Computed values

- SmHf2Rh3 (P4/mmm): DFT (PBEsol) weighted surface energy of the Wulff shape 1.57 J m⁻², fraction of the Wulff shape covered by the predominant {hkl} family 30 %, flatness of the Wulff construction 1.153, elongation of the crystal's equilibrium form 1, Wulff shape sphericity Ψ 0.93, energy of formation of a 5 nm nanocrystal -0.574 eV per atom